Simulation summary

crystal & symmetry & system & method & T_N from exchange constants fitted to HSE06 energies of spin configurations [K] \\
\hline
ZrVO4 & P2/c & transition: Néel & HSE06 fit to orders, Monte Carlo & 6 \\